Computed values

Within r²SCAN+rVV10 with HSE06 band edges, the Sn_In defect in zinc-blende indium(III) arsenide in #216 (under the most favorable growth conditions for the defect) (remark: further charges may be stable) is found to have a formation energy with Fermi level in mid gap of -0.27 eV. Sm on Y's site in Y2Te3 in R-3m (in the growth that favours it most) was studied in r²SCAN+rVV10 with HSE06 band edges, where its formation energy with Fermi level in mid gap equals 0.45 eV.